| Formula | Space group | System | Functional | Specific surface energy [J/m2] |
|---|---|---|---|---|
| beta-trilithium phosphate | Pmn2$_{1}$, #31 | (110) slab | r²SCAN | 0.56 |
| Fe3Co | Cmcm | (110) surface, ending in 2 Fe over FeCo | r²SCAN | 2.79 |